Calculated properties

InV3O8 [P1] by r2SCAN+U and HSE06 (remark: signs depend on the cell's orientation) => d21 coefficient 8.3 pC/N, d22 coefficient -4.6 pC/N, d23 coefficient -3.5 pC/N, d24 coefficient 4.4 pC/N, d25 coefficient 2.1 pC/N, d26 coefficient -1.8 pC/N
Na10Be4Si4O17 [P-43m] by r2SCAN meta-GGA (remark: signs depend on the cell's orientation) => d14 coefficient 7.5 pC/N
trigonal VAlInF$_{6}$ [P312] by r2SCAN+U and HSE06 (remark: signs depend on the cell's orientation) => d14 coefficient 0.7 pC/N, d22 coefficient -3.6 pC/N
cubic Cs$_{3}$SbS$_{3}$ [P2$_{1}$3] by r2SCAN+rVV10 and r2SCAN (remark: signs depend on the cell's orientation) => d14 coefficient 6.9 pC/N
orthorhombic Ca$_{6}$CoC$_{2}$N$_{7}$ [P2$_{1}$2$_{1}$2] by r2SCAN and PBEsol+U (remark: signs depend on the cell's orientation) => d14 coefficient -44.9 pC/N, d25 coefficient -2.1 pC/N, d36 coefficient -4.6 pC/N
monoclinic GaBiTe [Cm] by r2SCAN+rVV10 and r2SCAN (remark: signs depend on the cell's orientation) => d11 coefficient 13.3 pC/N, d12 coefficient -2.0 pC/N, d13 coefficient -2.8 pC/N, d15 coefficient -0.2 pC/N, d24 coefficient 9.6 pC/N, d26 coefficient 12.9 pC/N
orthorhombic Mo$_{2}$Y$_{5}$O$_{12}$ [Pmn2$_{1}$] by r2SCAN+U and HSE06 (remark: signs depend on the cell's orientation) => d15 coefficient 0.2 pC/N, d24 coefficient 0.2 pC/N, d31 coefficient 1.2 pC/N, d32 coefficient -1.5 pC/N, d33 coefficient 1.2 pC/N
cubic BiCs$_{3}$O$_{3}$ [P2$_{1}$3] by r2SCAN+rVV10 and r2SCAN (remark: signs depend on the cell's orientation) => d14 coefficient 8.0 pC/N